DFT results

We ran DFT-r2SCAN on MnCr2VTe6(0001) surface (#163) and found that its E_vac − E_F is 4.18 eV.
When a silicon-on-nitrogen antisite defect (Si_N) in SrSiN2 (#14) (on the 4e position, fractional coordinates 0.28, 0.73, 0.12) is calculated with r²SCAN with HSE06 band edges (remark: further charges may be stable), the ZPL of the conduction-band-to-defect transition (initial charge state 0) is 2.21 eV, the reorganisation energy λ for electron capture by a centre of charge 0 is 0.69 eV, the average phonon energy ⟨ħω⟩ for electron trapping at a defect of charge 0 is 61 meV, the lower-bound Huang-Rhys factor for capture of an electron by the defect with charge 0 is 11.4 and the PL band maximum ħω_max for radiative capture of a CBM electron in charge state 0 is 1.52 eV.
When FeZn2Al (#139) is calculated with DFT-r2SCAN, the shear modulus is 63.2 GPa, the Young's modulus (Y) is 161 GPa, the ν is 0.28, the calculated density is 6.77 g/cc, the bulk modulus under hydrostatic loading is 119 GPa and the universal anisotropy factor A_U is 1.9.
When Hg3BeS4 (I-42m) is calculated with DFT-r2SCAN (remark: signs depend on the cell's orientation), the frequency-doubling coefficient d14 is -53.4 pm/V.
We ran DFT-r2SCAN on La4Rh4Ge3 (#15) and found that its DOS at E_F is 0.42 per eV per atom.
When hexagonal dysprosium trihydroxide (#176) is calculated with DFT-r2SCAN, the second-order elastic constant C11 is 123 GPa, the second-order elastic constant C12 is 50.1 GPa, the second-order elastic constant C13 is 66.3 GPa, the second-order elastic constant C33 is 190 GPa and the second-order elastic constant C44 is 31.8 GPa.
We ran r²SCAN+U on Fe13O14 (#148) and found that its volume per atom is 10.3 Å^3/atom.
We ran HSE06 with spin–orbit coupling on SrNiC2 (#38) and found that its undoped electrical conductivity over relaxation time at 300 K is 0.00011 ×10¹⁸ per Ω m s, its undoped electrical conductivity over relaxation time at 600 K is 0.046 ×10¹⁸ per Ω m s and its undoped electrical conductivity over relaxation time at 900 K is 0.46 ×10¹⁸ per Ω m s.
We ran DFT-HSE06 on RbTlF2 (#26) and found that its computed min. direct gap is 3.96 eV, its computed band gap in the presence of spin-orbit coupling is 3.78 eV and its computed minimum direct band gap with spin-orbit coupling is 3.78 eV.
We ran GW (G0W0 from HSE06) on NaScAg2Cl6 (#146) (at 6 GPa) and found that its computed bandgap energy is 5.91 eV.
We ran r²SCAN+rVV10 with HSE06 band edges on a selenium-on-zinc antisite defect (Se_Zn) in HgZn3Se4 (#31) (on the 2a site, fractional coordinates 0, 0.83, 0.49) and found that its emission FWHM at 300 K for hole capture in charge state -2 is 0.32 eV.
When NbVCrMn (#216) is calculated with DFT-r2SCAN, the DOS at E_F is 0.54 per eV per atom.
We ran MACE-MPA-0 (machine-learned potential) on ZrTaV6 (#38) and found that its K_0 is 132 GPa.
We ran r²SCAN+SOC on Au3ZnGa2 (#123) (remark: doubtful: it includes the strain energy of another functional's geometry) and found that its heat of formation is -0.09 eV/atom.
We ran DD-r²SCANH on Be9Si3N10 (#6) and found that its offset of the lowest direct gap above the band gap computed with DD-r²SCANH is 0.10 eV.
We ran DFT-r2SCAN on InRuF6 (R-3) and found that its net magnetization is 0.12 μB/atom.